Calculated properties

* orthorhombic CaO₃Zr [Pnma, #62]: r2SCAN cell volume V 240.8 Å³, number of formula units Z 4, volume per atom 12.04 Å³
* rhombohedral Al₃Fe₇ [R3̄m, #166]: r2SCAN+rVV10 cell volume V (hexagonal axes) 363.3 Å³, number of formula units Z 3